Calculated properties

AcPaO4 [P4/mmm]
functional: r²SCAN
volume of the conventional unit cell (Z = 1): 88.38 Å³
volume per atom: 14.73 Å³

Au₃Sn [#225]
functional: LDA
volume of the conventional unit cell (16 atoms): 293.8 Å³

AgTi₂ [#139]
functional: BLYP
volume of the conventional unit cell (Z = 2): 108.5 Å³
volume per atom: 18.09 Å³

HfNi₂Si₃Ti₂ [#6]
functional: rSCAN
volume of the conventional unit cell: 115.3 Å³
number of formula units Z: 1
volume per atom: 14.41 Å³

GeSn [#53]
functional: HISS
volume of the conventional unit cell: 224.4 Å³
number of formula units Z: 4
volume per atom: 28.05 Å³

ThCr2Si2-type Pd₂Sb₂Sr [#139]
functional: rev-vdW-DF2
volume of the conventional unit cell: 246.7 Å³
number of atoms in the cell: 10
volume per atom: 24.67 Å³

Mo₃NbO₈ [#12]
functional: PBEsol
volume of the conventional unit cell: 264.6 Å³
number of formula units Z: 2
volume per atom: 11.03 Å³

O₃Sn₂Zn [#11]
functional: vdW-DF3-opt1
volume of the conventional unit cell (12 atoms): 208.5 Å³
volume per atom: 17.37 Å³

Au₄Ti [#87]
functional: LDA
volume of the conventional unit cell: 162.6 Å³
number of formula units Z: 2

Rb2SiF6 [Fm-3m]
functional: r²SCAN
volume of the conventional unit cell (Z = 4): 594.4 Å³
volume per atom: 16.51 Å³

FePt4 [I4/m]
functional: HSE06
volume of the conventional unit cell (10 atoms): 148.8 Å³

ordered MgGe₀.₅Si₀.₅N₂ [#82]
functional: r²SCAN
volume of the conventional unit cell: 177.8 Å³
number of atoms in the cell: 16

Ca2Pd12P7 [P-3]
functional: r²SCAN
volume of the conventional unit cell (Z = 1): 327.8 Å³
volume per atom: 15.61 Å³

rhombohedral IKO₃
functional: r²SCAN
volume of the conventional unit cell (hexagonal axes): 264.6 Å³
number of atoms in the cell: 15
volume per atom: 17.64 Å³

Hf5Sn2B8 [P-6m2]
functional: PBEsol
volume of the conventional unit cell: 184.0 Å³
number of atoms in the cell: 15
volume per atom: 12.27 Å³

Ge₂Si [#156]
functional: GFN1-xTB (tight binding)
volume of the conventional unit cell: 141.2 Å³
number of atoms in the cell: 6

AuHf₂ [#139]
functional: PBEsol
volume of the conventional unit cell: 118.6 Å³
number of atoms in the cell: 6

Ir2ZnGa [P4/mmm]
functional: PBEsol
volume of the conventional unit cell: 54.04 Å³
number of formula units Z: 1

H₁₇Mn₄O₂₃P₉ [#1]
functional: r2SCAN+U+rVV10
volume of the conventional unit cell: 623.8 Å³
number of formula units Z: 1
volume per atom: 11.77 Å³

MnTe [Fm-3m]
functional: PBE
volume of the conventional unit cell (8 atoms): 189.4 Å³
volume per atom: 23.67 Å³

alpha-hafnium
functional: PBE0
volume of the conventional unit cell: 45.58 Å³
number of atoms in the cell: 2

potassium yttrium borohydride [#63]
functional: r²SCAN
volume of the conventional unit cell: 1008 Å³
number of atoms in the cell: 88

LiAlTiSe4 [I-4]
functional: HSE06
volume of the conventional unit cell: 365.3 Å³
number of formula units Z: 2

Br₅I₃Nb₂ [#8]
functional: r2SCAN+rVV10
volume of the conventional unit cell: 637.4 Å³
number of formula units Z: 2

B₄CO₄ [#82]
functional: HISS
volume of the conventional unit cell (18 atoms): 117.7 Å³

Ag₅In₅Sr₂ [#47]
functional: r²SCAN
volume of the conventional unit cell: 286.7 Å³
number of formula units Z: 1
volume per atom: 23.89 Å³

lithium antimonide [#223]
functional: revTPSS
volume of the conventional unit cell (8 atoms): 143.7 Å³

As₂CrMn [#164]
functional: SevenNet-l3i5 (machine-learned potential)
volume of the conventional unit cell: 65.31 Å³
number of formula units Z: 1
volume per atom: 16.33 Å³

β-titanium
functional: CHGNet 0.3.0 (machine-learned potential)
volume of the conventional unit cell (2 atoms): 34.97 Å³

K₂Np₃O₁₂Ti [#166]
functional: r²SCAN
volume of the conventional unit cell (hexagonal axes, 54 atoms): 925.6 Å³
volume per atom: 17.14 Å³

HgSiNBi [P3m1]
functional: optB88-vdW
volume of the conventional unit cell: 96.24 Å³
number of atoms in the cell: 4
volume per atom: 24.06 Å³

Cu₈La₇O₁₆Rh [#2]
functional: r2SCANh
volume of the conventional unit cell: 1091 Å³
number of atoms in the cell: 64
volume per atom: 17.05 Å³